DFT results

Formula  Space group  Functional  Net moment per formula unit [μB]
Be4MoTi  F-43m, No. 216  PBEsol  0.00
Sn2TeSe  Pmc21  r2SCAN+rVV10  0.00